Calculated properties

Crystal  Symmetry  Method  Calculated band gap [eV]
monoclinic SrV2SbO8  C2/m, no. 12  HSE06 hybrid DFT  0.00